{"formula": "monoclinic RhPd8Zn2 intermetallic", "sg": "C2/m, No. 12", "xc": "r2SCAN", "volume of the conventional unit cell (22 atoms) [Å³]": 319.7}
{"formula": "monoclinic SnGeSi2O8", "sg": "Pm, No. 6", "xc": "PBE", "unit-cell volume [Å³]": 115.4, "number of formula units Z": 1}
{"formula": "YRuSi", "sg": "P4/nmm", "xc": "LDA", "unit cell volume (Z = 2) [Å³]": 110.2, "volume per atom [Å³]": 18.36}
{"formula": "trigonal HgMg5S3Se3", "sg": "P3m1, No. 156", "xc": "BEEF-vdW", "cell volume V (Z = 1) [Å³]": 310.2}
{"formula": "monoclinic TiSbTe4", "sg": "C2/m, No. 12", "xc": "r2SCAN+rVV10", "volume of the conventional unit cell (Z = 2) [Å³]": 361.3, "volume per atom [Å³]": 30.11}
{"formula": "monoclinic indium bismuth telluride In5BiTe9", "sg": "Cm, No. 8", "xc": "r2SCAN+D3(BJ)", "conventional cell volume [Å³]": 973.5, "number of formula units Z": 2}
{"formula": "tetragonal germanium oxide", "xc": "B3LYP", "conventional cell volume [Å³]": 57.18, "number of atoms in the cell": 6}
{"formula": "ZnAs2", "sg": "I4122", "xc": "r2SCAN", "unit cell volume (12 atoms) [Å³]": 257.5}
{"formula": "tetragonal lithium bismuth chloride Li2BiCl5", "sg": "I4/m, No. 87", "xc": "PBE", "volume of the conventional unit cell [Å³]": 413.9, "number of atoms in the cell": 16}
{"formula": "hexagonal sodium lithium oxide NaLiO2", "sg": "P-6m2, No. 187", "xc": "HSE06", "unit cell volume [Å³]": 44.21, "number of formula units Z": 1, "volume per atom [Å³]": 11.05}
{"formula": "ZnSnS2", "sg": "C2/m", "xc": "PET-OMat-S (machine-learned potential)", "cell volume V [Å³]": 338.3, "number of atoms in the cell": 16}
{"formula": "cubic cadmium hafnium oxide Cd6HfO8", "sg": "Fm-3m, No. 225", "xc": "HSE06", "unit-cell volume (60 atoms) [Å³]": 828.6}
{"formula": "orthorhombic hafnium zirconium oxide HfZr3O8", "sg": "Amm2, No. 38", "xc": "SevenNet-0+D3(BJ) (machine-learned potential)", "volume of the conventional unit cell [Å³]": 272.4, "number of formula units Z": 2}
{"formula": "trigonal barium cobalt phosphide BaCo2P2", "sg": "P3_221, No. 154", "xc": "r2SCAN", "unit cell volume [Å³]": 261.6, "number of formula units Z": 3}
{"formula": "tetragonal sodium iron hydride Na2FeH4", "sg": "I4/mmm, No. 139", "xc": "PBEsol", "unit cell volume (14 atoms) [Å³]": 130.5}
{"formula": "chalcopyrite magnesium silicon nitride", "sg": "I-42d, No. 122", "xc": "r2SCAN+D4", "cell volume V (Z = 4) [Å³]": 167.3}